Compound	Symmetry	Theory	Reflectivity at 450 nm [%]	Reflectivity at 550 nm [%]	Reflectivity at 633 nm [%]	Reflectivity at 650 nm [%]
La2Ni4GaAl	P-3m1	DFT (r2SCAN)	50	54	56	55
YRuCuSi2	I-4m2	DFT (r2SCAN)	41	50	52	52
Ho3Ir2Ge3	Cmcm	DFT (r2SCAN)	43	40	47	47
La2Pd4AsP3	P-4m2	DFT (r2SCAN)	43	44	41	42